crystal & symmetry & case & method & result \\
\hline
AuPdBa$_2$ & P2$_1$/m, monoclinic & - & r2SCAN meta-GGA & resistivity times mean free path along worst axis 26.0 ×10⁻¹⁶ Ω m² \\
NaLaOSe & P4/nmm, tetragonal & - & optB88-vdW & volume 21.4 Å³ per atom \\
NaZn2BO4 & I-42m & - & r2SCAN meta-GGA & field gradient Vzz (O) -7.07 ×10²¹ V/m²; field gradient's asymmetry (O) 0.53; quadrupole coupling size (O) 4.38 MHz; highest NQR line (O) 1.25 MHz \\
Sc$_8$GeAs$_5$ & I$\bar{4}$, tetragonal & substitutional Lu impurity at the Sc site (site 2 of 2), 1-in-16 replacement & TM & density of states within about 0.4 eV of the Fermi level 0.855 states/eV per atom \\
YLa$_2$P$_2$ & P4/mbm, tetragonal & - & r2SCAN+rVV10 & plasma frequency 2.77 eV; rms Fermi velocity 3.06 ×10⁵ m/s; resistivity times mean free path 21.8 ×10⁻¹⁶ Ω m²; lowest plasma frequency 2.51 eV; highest plasma frequency 3.23 eV; resistivity times mean free path along best axis 16.7 ×10⁻¹⁶ Ω m² \\
PbSrNa$_2$Cl$_6$ & R3, rhombohedral & - & r2SCAN+rVV10 & energy above hull 50 meV/atom; cohesive energy 3.65 eV/atom; density 3.31 g/cm³; formation energy with spin-orbit coupling -2.096 eV/atom \\
Pt$_4$Pd & Immm, orthorhombic & - & r2SCAN meta-GGA & mean interband ε2 from 800 to 2500 nm 56 \\
trigonal cesium bismuth bromide & - & - & r2SCAN+rVV10 & elastic constant (C11) 25.7 GPa; elastic constant (C12) 10.2 GPa; elastic constant (C13) 10.3 GPa; elastic constant (C33) 29.3 GPa; elastic constant (C44) 8.5 GPa; elastic constant (C14) 0.5 GPa \\
trivanadium tetrasulfide (V$_3$S$_4$) & P6$_3$/m, hexagonal & - & r2SCAN meta-GGA & nearest neighbours (V–S) 2.38 Å \\
1:2 ordered perovskite barium magnesium tantalate & - & - & r2SCAN meta-GGA & distance to the next valence band 0.00 eV \\
ZnAgScY & F$\bar{4}$3m, cubic & - & r2SCAN meta-GGA & states at the Fermi level 0.76 per eV per atom \\
NbRh$_3$Ba$_4$O$_{12}$ & R$\bar{3}$m, rhombohedral & - & r2SCAN meta-GGA & bulk modulus 139 GPa \\
BaCaPd & Pmma & - & r2SCAN+rVV10 & nearest neighbours (Pd–Pd) 2.90 Å; nearest neighbours (Ca–Pd) 3.00 Å; nearest neighbours (Ba–Pd) 3.19 Å \\
Cs$_4$Re$_6$C$_4$N$_4$S$_9$ & P$\bar{1}$, triclinic & (0 1 $\bar{1}$) surface, top layer N, then N and Cs, from the bulk band edges & HSE06 hybrid DFT & surface electron affinity 2.47 eV \\
cubic ZIS & - & hole transport & HSE06+SOC & Seebeck coefficient at 900 K (doping 1e+18 per cm³) 836 μV/K; Seebeck coefficient at 900 K (doping 1e+19 per cm³) 637 μV/K; Seebeck coefficient at 900 K (doping 1e+20 per cm³) 439 μV/K; Seebeck coefficient at 900 K (doping 1e+21 per cm³) 241 μV/K \\
Pt$_5$Pd$_3$ & P4/mmm, tetragonal & - & r2SCAN meta-GGA & nearest neighbours (Pd–Pd) 2.77 Å; nearest neighbours (Pt–Pt) 2.77 Å \\